Calculated properties

Within r²SCAN, FeCs2H8 (No. 121) is found to have a decomposition energy per H2 released of 0.20 eV per molecule and a mass of H2 liberated in step 1 per unit mass of starting material of 0.61 %.